Simulation summary

According to DFT-r2SCAN, Sc₃HfN₄ in Cmmm has a minimum plasma frequency over polarization directions of 5.05 eV, a ratio of the second-largest to the largest principal plasma energy of 1, a solar absorptance of a flat surface of 46 %, a visible light transmission (VLT) at 10 nm film thickness of 95 %, a localized surface plasmon resonance quality factor −ε1/ε2 at 633 nm of 0.00 and a reflectivity R(λ = 633 nm) of 1 %.